Simulation summary

r2SCAN+rVV10 gives amorphous Si94La6 oxide (remark: a learned potential made the glass; the cells have voids) a S_vib(300 K) of 1.77 k_B per atom and a ZPE of 102 meV/atom.
r2SCAN+rVV10 gives a-Se93Ga7 (remark: a learned potential made the glass) a S_vib(300 K) of 5.29 k_B per atom and a ZPE of 24.6 meV/atom.
r2SCAN+rVV10 predicts that a-SnO2-MgO-ZrO2-ZnO (30 mol% MgO, 20 mol% ZrO2 and 8 mol% ZnO, balance SnO2) (remark: a learned potential made the glass) has a S_vib(300 K) of 2.27 k_B per atom and a ZPE of 68.5 meV/atom.
r2SCAN+rVV10 gives a-La0.61Al0.39OxNy (N/(N+O) = 0.05) (remark: a learned potential made the glass) a S_vib(300 K) of 2.63 k_B per atom and a ZPE of 64.9 meV/atom.